{"formula": "Mg6ZrO8", "sg": "Fm-3m", "case": "Cl on O's site, site 24e at 0.24 0 0", "xc": "r2SCAN with HSE06 band edges", "remark": "further charges may be stable; The perfect crystal gains by a distortion that a defect or a carrier set off in another calculation, so it is probably unstable at 0 K, and these numbers are for the undistorted form", "unpaired electrons (charge +1)": 0.00, "unpaired electrons (charge 0)": 1}
{"formula": "Pm-3m NiAl(110) on F-43m GaSb(110)", "xc": "r2SCAN+rVV10", "remark": "this method failed a lab check: work of separation", "work of separation [J/m²]": 1.39}
{"formula": "wurtzite InSb", "xc": "r2SCAN+rVV10", "elastic constant (C11) [GPa]": 78.2, "elastic constant (C12) [GPa]": 33.5, "elastic constant (C13) [GPa]": 24.0, "elastic constant (C33) [GPa]": 92.1, "elastic constant (C44) [GPa]": 17.9}
{"formula": "Ni5In3Sn2", "sg": "Cmcm", "xc": "r2SCAN meta-GGA", "reflectance (450 nm) [%]": 43, "reflectance (550 nm) [%]": 44, "reflectance (633 nm) [%]": 48, "reflectance (650 nm) [%]": 48}
{"formula": "RbCuZrTe3", "sg": "P2_1/m", "xc": "r2SCAN+rVV10", "energy above hull [meV/atom]": 0.0, "cohesive energy [eV/atom]": 4.02, "density [g/cm³]": 5.48, "formation energy with spin-orbit coupling [eV/atom]": -0.942}
{"formula": "MgAl2Te4", "sg": "R-3m", "xc": "r2SCAN+rVV10", "nearest neighbours (Al–Te) [Å]": 2.52, "nearest neighbours (Mg–Te) [Å]": 2.89}
{"formula": "BaZnCr2O8", "sg": "R-3", "xc": "r2SCAN meta-GGA", "vibrational free energy (50 K) [meV/atom]": 72, "vibrational free energy (100 K) [meV/atom]": 70, "vibrational free energy (200 K) [meV/atom]": 58, "vibrational free energy (298 K) [meV/atom]": 39, "vibrational free energy (600 K) [meV/atom]": -54, "vibrational free energy (1000 K) [meV/atom]": -231}
{"formula": "ZnGa3ON3", "sg": "P1", "case": "F-on-O substitution, at (0.48, 0.48, 0.7), Wyckoff 1a", "xc": "HSE06 hybrid DFT", "transition level above valence band (+1/0) [eV]": 2.58, "transition level below conduction band (+1/0) [eV]": 0.03}
{"formula": "BaSeS2", "sg": "P-42_1m", "xc": "r2SCAN+rVV10", "electrons per atom (filled shells, Ba 5p)": 6.0, "band centre from the valence band top (filled shells, Ba 5p) [eV]": -12.37, "electrons per atom (filled shells, Se 4p)": 4.1, "electrons per atom (filled shells, S 3p)": 4.8, "band centre from the valence band top (filled shells, S 3p) [eV]": -2.42}
{"formula": "NbRu", "sg": "Pmma", "case": "99Ru Mössbauer spectrum", "xc": "r2SCAN meta-GGA", "mean isomer shift against Ru metal [mm/s]": 0.03}
{"formula": "PbBiSe2F", "sg": "P4/nmm", "xc": "DFT (PBEsol)", "lowest optical phonon at the zone centre (negative if imaginary) [cm⁻¹]": 24.19, "onset of strong absorption (10 per μm) [eV]": 1.088, "reflectance at 589 nm [%]": 49.41, "refractive index at 589 nm": 3.512, "extinction coefficient at 589 nm": 2.721, "refractive index at 193 nm": 1.073}
{"formula": "SrCoN", "sg": "P4_2/mmc", "xc": "r2SCAN meta-GGA", "nearest neighbours (Co–N) [Å]": 1.81, "nearest neighbours (Sr–N) [Å]": 2.65}
{"formula": "Zn2FeTeO6", "sg": "P1", "xc": "HSE06 hybrid DFT", "calculated least direct gap [eV]": 1.30, "calculated band gap with spin-orbit coupling [eV]": 1.30}
{"formula": "La6AuSe5", "sg": "C2/m", "xc": "r2SCAN+rVV10", "energy of formation [eV/atom]": -2.0}
{"formula": "Au10Zn6Ga", "sg": "P-31m", "xc": "r2SCAN meta-GGA", "mean Bader charge (Au) [e]": -0.44, "mean Bader charge (Zn) [e]": 0.63, "mean Bader charge (Ga) [e]": 0.59}
{"formula": "Li2CaPuF8", "sg": "I-4", "xc": "r2SCAN+U", "magnetisation [T]": 0.32}
{"formula": "MgHgSe2", "sg": "P2_1/m", "xc": "r2SCAN+rVV10", "mean Bader charge (Mg) [e]": 1.68, "mean Bader charge (Hg) [e]": 0.40, "mean Bader charge (Se) [e]": -1.04}
{"formula": "SrGeSb2O8", "sg": "C2/m", "xc": "r2SCAN meta-GGA", "energy of formation [eV/atom]": -1.7}
{"formula": "CuAuAl2S4", "sg": "I-42m", "xc": "r2SCAN meta-GGA", "nearest neighbours (Al–S) [Å]": 2.28, "nearest neighbours (Cu–S) [Å]": 2.30, "nearest neighbours (Au–S) [Å]": 2.49}
{"formula": "Li4Ba4MgB30", "sg": "P4/m", "xc": "r2SCAN meta-GGA", "volume [Å³/atom]": 10}
{"formula": "BaY2Ag3", "sg": "P4/mmm", "xc": "r2SCAN meta-GGA", "interband ε2 (0.5 eV)": 79, "interband ε2 (0.75 eV)": 39, "interband ε2 (1 eV)": 20, "interband ε2 (1.25 eV)": 14, "interband ε2 (1.5 eV)": 7.0, "interband ε2 (2 eV)": 4.7}
{"formula": "MgCd7Te8", "sg": "F-43m", "xc": "r2SCAN with spin–orbit coupling", "undoped Seebeck coefficient with scattering by density of states (600 K) [μV/K]": -961, "undoped Seebeck coefficient with scattering by density of states (900 K) [μV/K]": -639}
{"formula": "In(SeO4)(OH)", "sg": "P21/c", "xc": "HSE06+D3", "calculated band gap [eV]": 4.5}
{"formula": "Zr2Sn2PtS10", "sg": "P-3m1", "xc": "TASK", "calculated band gap [eV]": 1.2}
{"formula": "Ti4RhPd", "sg": "P4/mmm", "xc": "r2SCAN meta-GGA", "remark": "without LO-TO splitting", "top optical phonon [cm-1]": 329}
{"formula": "full-Heusler TiFe2Sn", "xc": "DFT-LDA", "density of states within about 0.2 eV of the Fermi level [states/eV per atom]": 0.290, "mean Fermi velocity [10⁵ m/s]": 1.578}
{"formula": "InGaBi2(103) slab", "sg": "P4/nmm", "xc": "r2SCAN+rVV10", "surface energy [J/m2]": 0.5}
{"formula": "amorphous Ta0.6Al0.24Ge0.16O2.18", "xc": "r2SCAN+rVV10", "remark": "a learned potential made the glass", "density [g/cm³]": 6.34}
{"formula": "ScBiO3", "sg": "Cc", "case": "under biaxial strain of -1.5% in the (100) plane", "xc": "HSE06 hybrid DFT", "calculated smallest direct gap [eV]": 3.820}
{"formula": "hexagonal La2O3", "sg": "P-3m1", "case": "under uniaxial strain of +1.5% in the [1-100] direction", "xc": "PET-MAD-S 1.6+D3(BJ) (machine-learned potential)", "energy relative to the unstrained cell [meV/atom]": 0.831, "uniaxial stress, positive in tension [GPa]": 1.082}
{"formula": "Hf2ZrSnO8", "sg": "P-42m", "xc": "PET-OMat-S (machine-learned potential)", "volume [Å³/atom]": 11}
{"formula": "WCo2Rh", "sg": "Cmcm", "xc": "r2SCAN meta-GGA", "states at Fermi level with spin-orbit coupling [per eV per atom]": 0.52, "cohesive energy with spin-orbit coupling [eV/atom]": 5.56}